BaAu2SiSe3S [#1] by HSE06 + spin-orbit coupling → carrier concentration n = p in the undoped material at 900 K 4e+15 cm⁻³
La3BiO3 [C2/m] by HSE06 + spin-orbit coupling → carrier concentration n = p in the undoped material at 600 K 2.2e+16 cm⁻³, carrier concentration n = p in the undoped material at 900 K 9.2e+17 cm⁻³
LuHCl [#166] by HSE06 + spin-orbit coupling → carrier concentration n = p in the undoped material at 300 K 4.8e+20 cm⁻³, carrier concentration n = p in the undoped material at 600 K 5e+20 cm⁻³, carrier concentration n = p in the undoped material at 900 K 5.3e+20 cm⁻³
wurtzite-stannite Ag2HgSnSe4 by HSE06 + spin-orbit coupling → carrier concentration n = p in the undoped material at 300 K 6.9e+14 cm⁻³, carrier concentration n = p in the undoped material at 600 K 1.4e+17 cm⁻³, carrier concentration n = p in the undoped material at 900 K 1.2e+18 cm⁻³
Nb2S9 (niobium sulfide) [#2] by r2SCAN + spin-orbit coupling (remark: The undoped crystal's own electrons and holes change the coefficient by 10 μV/K or more up to 10¹⁸ per cm³ at 900 K, and the second set's often at heavier doping and lower temperature too. Those values hang on the gap, and on giving electrons and holes the same relaxation time. r2SCAN usually makes a gap too narrow. HSE06 gives these bands a gap of 2.04 eV) → carrier concentration n = p in the undoped material at 600 K 1.3e+15 cm⁻³, carrier concentration n = p in the undoped material at 900 K 1.9e+17 cm⁻³
SrIrP (strontium iridium phosphide) [#198] by HSE06 + spin-orbit coupling → carrier concentration n = p in the undoped material at 300 K 1.3e+21 cm⁻³, carrier concentration n = p in the undoped material at 600 K 1.3e+21 cm⁻³, carrier concentration n = p in the undoped material at 900 K 1.3e+21 cm⁻³
α-magnesium antimonide by r2SCAN + spin-orbit coupling (remark: The undoped crystal's own electrons and holes change the coefficient by 10 μV/K or more up to 10¹⁸ per cm³ at 600 K and up to 10¹⁹ at 900 K, and the second set's often at heavier doping and lower temperature too. Those values, of which some even have their sign reversed, hang on the gap, and on giving electrons and holes the same relaxation time. r2SCAN usually makes a gap too narrow. HSE06 gives these bands a gap of 0.48 eV) → carrier concentration n = p in the undoped material at 300 K 1.1e+15 cm⁻³, carrier concentration n = p in the undoped material at 600 K 3.9e+17 cm⁻³, carrier concentration n = p in the undoped material at 900 K 3.8e+18 cm⁻³
anti-CdCl2-type cesium oxide [#166] by r2SCAN + spin-orbit coupling → carrier concentration n = p in the undoped material at 900 K 7.5e+15 cm⁻³